CuCsO2 (Cmcm) | DFT (r2SCAN) | lattice vibrational entropy at 50 K 22.0 J/(mol K) | lattice vibrational entropy at 100 K 49.2 J/(mol K) | lattice vibrational entropy at 200 K 88.8 J/(mol K) | lattice vibrational entropy at 298 K 118.8 J/(mol K) | lattice vibrational entropy at 600 K 180.0 J/(mol K) | lattice vibrational entropy at 1000 K 229.2 J/(mol K)
Ag4CsCl7 (Immm) | r²SCAN+rVV10 | lattice vibrational entropy at 50 K 100 J/(mol K) | lattice vibrational entropy at 100 K 232 J/(mol K) | lattice vibrational entropy at 200 K 410 J/(mol K) | lattice vibrational entropy at 298 K 523 J/(mol K) | lattice vibrational entropy at 600 K 730 J/(mol K) | lattice vibrational entropy at 1000 K 881 J/(mol K)
RuGdO4 (P-1) | DFT (r2SCAN) | lattice vibrational entropy at 50 K 8.4 J/(mol K) | lattice vibrational entropy at 100 K 30.0 J/(mol K) | lattice vibrational entropy at 200 K 78.6 J/(mol K) | lattice vibrational entropy at 298 K 120.6 J/(mol K) | lattice vibrational entropy at 600 K 211.2 J/(mol K) | lattice vibrational entropy at 1000 K 284.4 J/(mol K)
PdAg6F12 (R-3) | DFT (r2SCAN) | lattice vibrational entropy at 50 K 97 J/(mol K) | lattice vibrational entropy at 100 K 247 J/(mol K) | lattice vibrational entropy at 200 K 484 J/(mol K) | lattice vibrational entropy at 298 K 648 J/(mol K) | lattice vibrational entropy at 600 K 963 J/(mol K) | lattice vibrational entropy at 1000 K 1201 J/(mol K)
scotlandite (lead sulfite) (PbSO3) | DFT (r2SCAN) | lattice vibrational entropy at 50 K 21.5 J/(mol K) | lattice vibrational entropy at 100 K 53.0 J/(mol K) | lattice vibrational entropy at 200 K 100.5 J/(mol K) | lattice vibrational entropy at 298 K 135.5 J/(mol K) | lattice vibrational entropy at 600 K 208.0 J/(mol K) | lattice vibrational entropy at 1000 K 268.0 J/(mol K)
Zn3TeSe2 (Cc) | r²SCAN+rVV10 | lattice vibrational entropy at 50 K 31.8 J/(mol K) | lattice vibrational entropy at 100 K 85.8 J/(mol K) | lattice vibrational entropy at 200 K 169.2 J/(mol K) | lattice vibrational entropy at 298 K 225.0 J/(mol K) | lattice vibrational entropy at 600 K 327.0 J/(mol K) | lattice vibrational entropy at 1000 K 402.6 J/(mol K)
Nb21S8 (I4/m) | DFT (r2SCAN) | lattice vibrational entropy at 50 K 49 J/(mol K) | lattice vibrational entropy at 100 K 223 J/(mol K) | lattice vibrational entropy at 200 K 566 J/(mol K) | lattice vibrational entropy at 298 K 815 J/(mol K) | lattice vibrational entropy at 600 K 1293 J/(mol K) | lattice vibrational entropy at 1000 K 1659 J/(mol K)
barium aluminosilicate (BaAl2Si2O8) (P2_1/c) | DFT (r2SCAN) | lattice vibrational entropy at 50 K 17 J/(mol K) | lattice vibrational entropy at 100 K 57 J/(mol K) | lattice vibrational entropy at 200 K 140 J/(mol K) | lattice vibrational entropy at 298 K 214 J/(mol K) | lattice vibrational entropy at 600 K 387 J/(mol K) | lattice vibrational entropy at 1000 K 538 J/(mol K); vs measured: BaAl2Si2O8 (phase not stated): standard entropy = 236.8 J/(mol K) (298 K)